Computed values

C11H18N8O3 in Pmn21 by r²SCAN with spin–orbit coupling → valence spin splitting 0.00 meV, conduction spin splitting 0.00 meV
CuLa2CsS4 in Cmcm by r²SCAN with spin–orbit coupling → valence spin splitting 0.00 meV, valence spin splitting coefficient α 0.00 eV Å, conduction spin splitting 0.00 meV, conduction spin splitting coefficient α 0.00 eV Å
K3LuV2O8 in P-3m1 by r²SCAN with spin–orbit coupling → valence spin splitting 0.00 meV, valence spin splitting coefficient α 0.00 eV Å, conduction spin splitting 0.00 meV, conduction spin splitting coefficient α 0.00 eV Å
Ga3HfCl7 in Cm by r²SCAN with spin–orbit coupling → valence spin splitting 0.00 meV, conduction spin splitting 82 meV
Ag2BaGeS4 in I-42m by r²SCAN with spin–orbit coupling → valence spin splitting 0.00 meV, conduction spin splitting 0.00 meV
TaCa3As3O in Pnma by r²SCAN with spin–orbit coupling → valence spin splitting 0.00 meV, valence spin splitting coefficient α 0.00 eV Å, conduction spin splitting 0.00 meV, conduction spin splitting coefficient α 0.00 eV Å
CsRbTiTe3 in C2/m by r²SCAN with spin–orbit coupling → valence spin splitting 0.00 meV, valence spin splitting coefficient α 0.00 eV Å, conduction spin splitting 0.00 meV, conduction spin splitting coefficient α 0.00 eV Å
C2H8N10O4 in P21/c by r²SCAN with spin–orbit coupling → valence spin splitting 0.00 meV, valence spin splitting coefficient α 0.00 eV Å, conduction spin splitting 0.00 meV, conduction spin splitting coefficient α 0.00 eV Å
KNa2AgO2 in Pnnm by r²SCAN with spin–orbit coupling → valence spin splitting 0.00 meV, valence spin splitting coefficient α 0.00 eV Å, conduction spin splitting 0.00 meV, conduction spin splitting coefficient α 0.00 eV Å
Na5SrTaP4 in Cc by r²SCAN with spin–orbit coupling → valence spin splitting 6 meV, conduction spin splitting 0.00 meV, conduction spin splitting coefficient α 0.07 eV Å
HgCsSbCl6 in P312 by r²SCAN with spin–orbit coupling → valence spin splitting 6 meV, conduction spin splitting 0.00 meV